Within DFT (r2SCAN), CaMgAuZn (space group F-43m) is found to have an average volume per atom of 20.6 Å^3/atom.
BaAg3Ga (space group Imma) was studied in DFT (r2SCAN), where its 5p orbital population per Ba atom (occupied states) equals 6.0, its Ba 5p-band center vs. E_F (occupied states) equals -14.28 eV, its 4d orbital population per Ag atom (occupied states) equals 9.8, its Ag 4d-band center vs. E_F (occupied states) equals -5.02 eV, its 4s orbital population per Ga atom (occupied states) equals 1.4 and its Ga 4s-band center vs. E_F (occupied states) equals -6.68 eV.